Computed values

KSc4B4O2N (P-3m1), spin-orbit: if heavy
functional: DFT-r2SCAN
phonon-limited electrical resistivity at 300 K in the lowest-resistivity direction: 51.37 μΩ-cm
electrical resistivity anisotropy ratio (max/min): 12.82
phonon contribution to the resistivity at 77 K from Ziman's formula with the r2SCAN functional and any spin-orbit coupling (SOC) correction: 2.90 μΩ-cm
r2SCAN phonon-limited temperature coefficient of resistivity α at 300 K with any correction for spin-orbit coupling: 0.498 % per K
τ_Drude (300 K, r2SCAN, SOC-corrected where applicable): 12.7 fs
ωp (r2SCAN + SOC correction, if any): 2.28 eV

IrCo₂Ni₂Si₁₀ (R3m)
functional: DFT-r2SCAN
volume per atom: 13.2 Å³/atom